Calculated properties

Task: estimate the r2SCAN result for rhombohedral Ba4Zn2In (R-3m).
Answer: resistivity–mean free path product along the worst axis 37.2 ×10⁻¹⁶ Ω m² and spin polarization of the current -12 %